First-principles data

crystal, space group, case, method, energy difference ΔE with respect to the unstrained lattice [meV per atom], shear stress component [GPa]
ordered Mg0.5Zn0.5Se0.25Te0.75, P-4m2, under +0.75% shear between [100] and [001], LDA, 0.086, 0.127